Computed values

compound; theory; remark; result
Fm-3m HfN(100) on C2/m TiO(20-1); r2SCAN+rVV10; -; "interface separation energy 1.66 J m⁻²; shortest interatomic distance across the interface 2.07 Å; ΔΦ (HfN relative to TiO) 0.279 eV"
MgPd(100) (Pm3̄m)/Nb₆C₅(021) (C2/m); r2SCAN+rVV10; -; "interface separation energy 3.21 J m⁻²; shortest interatomic distance across the interface 2.06 Å; ΔΦ (MgPd relative to Nb₆C₅) 1.18 eV"
YN(100) (Fm3̄m)/CdS(101̄0) (P6₃mc), coincidence cell 2; r2SCAN+rVV10; -; "interface separation energy 0.978 J m⁻²; shortest interatomic distance across the interface 2.27 Å; interface dipole -2.03 eV"
RuAl(100) (Pm3̄m)/Cs₂TeBr₆(100) (Fm3̄m); r2SCAN+rVV10; this method failed a lab check: work of separation; interface separation energy 0.55 J m⁻²